First-principles data

Formula  Space group  System  Functional  Result
AcNiZn  Pnma  -  r²SCAN  modulus of rigidity (G) 19 GPa; Young modulus 51 GPa
AlRhO3  P63/mmc, No. 194  n-type carriers  r2SCAN + SOC  maximum PF/τ at room temperature 27 ×10¹⁰ W/(m K² s); maximum PF/τ at 600 K 53 ×10¹⁰ W/(m K² s); maximum PF/τ at 900 K 61 ×10¹⁰ W/(m K² s)
CaRu2Al10  Cmcm, No. 63  -  r²SCAN  unscreened plasma energy of the conduction electrons 2.48 eV; lowest bare plasma energy over all polarisations 2.21 eV; energy of the lowest plasmon mode 16.97 eV; percentage of solar radiation absorbed by an opaque slab 44 %; light transmittance τv of a 10 nm layer 13 %; spectral extent of optical hyperbolicity 0.00 eV
SbTeCl  P3m1, No. 156  nanosheet, 1 layer  HSE06+BSE  binding energy of the lowest zero-momentum exciton 0.519 eV; lowest dipole-allowed exciton energy 2.063 eV
AgCu2InSe4  I-42m, No. 121  on the lattice of AgCd2InSe4  GGA-PBEsol  lowest zone-center optical phonon frequency (negative if imaginary) 56.83 cm^-1
ordered CdS0.5Se0.5(110) surface  I-42d, No. 122  8.4 Å film  HISS  theoretical electronic band gap 2.8 eV
LiNpCl5  C2/c  -  r2SCAN+rVV10  energy above the ground-state hull 47 meV/atom; cohesive energy of the solid 4.00 eV atom⁻¹; mass per unit volume 3.46 g cm⁻³; formation energy with SOC -2.123 eV atom⁻¹
K2Bi2O5  P1, No. 1  -  r²SCAN  closest Bi–O contact distance 1.99 Å; closest K–O contact distance 2.58 Å
Li2Cu2TiS4  I-42m  (001) surface, 5.6 Å film  r²SCAN  theoretical direct band gap 2.153 eV
orthorhombic SrSnO3(010)/orthorhombic PbZrO3(001) stack  -  -  r2SCAN+rVV10 with HSE06 band edges  valence band lineup (SrSnO3 measured from PbZrO3) -0.996 eV; conduction band lineup (SrSnO3 measured from PbZrO3) -0.956 eV
TaNb2Mn3  P4/mmm, No. 123  -  HSEsol  lowest zone-center optical phonon frequency (negative if imaginary) 103.1 cm^-1
BaAg2O2  I41/amd, No. 141  -  r²SCAN  E_form -1.3 eV atom⁻¹